Crystal & Space group & System & observed & Theory & ε(0) \\
\hline
FeMnTaGe & #216 & - & - & DFT-r2SCAN & 61.5 \\
Cu2Sr3O4F2 & #139 & - & - & r2SCAN and HSE06 & 23.0 \\
ScFeO3 & #194 & - & - & r2SCAN+U and HSE06 & 24.5 \\
Ba8In8O19 & Cm & - & - & r2SCANh & 15.1 \\
LiSmP4O12 & C2/c & - & - & DFT-r2SCAN & 6.1 \\
ordered Mg0.5Zn0.5C2N2S2 & #82 & - & - & DFT-PBEsol & 4.0 \\
CuAlSiSe4 & I-4 & - & - & DFT-r2SCAN & 8.6 \\
ordered In0.4Ga0.4Al0.2P & #44 & - & - & DFT-r2SCAN & 11.6 \\
ordered Ba3As0.5P1.5 & #146 & - & - & r2SCAN and r2SCAN+rVV10 & 13.6 \\
Sc4GeO8 & C2/m & - & - & DFT-PBEsol & 15.6 \\
CaNaP3O9 & #2 & - & CaNaP3O9 (phase not stated): static permittivity = 8 (single crystal, at 1 kHz, fibre) & DFT-r2SCAN & 6.1 \\
VCoO3 & #2 & - & - & r2SCAN+U and HSE06 & 18.7 \\
GaMnGd3S7 & #173 & - & - & r2SCAN and HSE06 & 16.7 \\
BaCa6O17P4 & #166 & - & - & DFT-r2SCAN & 11.3 \\
ZrLi2KCsTe4 & #3 & on the lattice of CsKLi2ZrSe4 & - & DFT-r2SCAN & 7.9 \\
ZnSr2O3 & #62 & +1% biaxial strain in the (100) plane & - & DFT-r2SCAN & 13.6 \\